Calculated properties

With r2SCAN+rVV10 with the gap of HSE06, with independent particles, we obtain for Ag$_{2}$CdGeTe$_{2}$Se$_{2}$ (space group #5) an optical constant k of the film at 633 nm of 0.79 and a film n at 633 nm of 3.18.